Calculated properties

Hf₂ZrSiC₄ (space group P3m1, #156) (P3m1-type order, 30% pairs of dissimilar atoms) was studied in HSE06, where its relative energy vs. the P3m1 ordering with 20% heteroatomic pairs equals 0.432 meV per atom.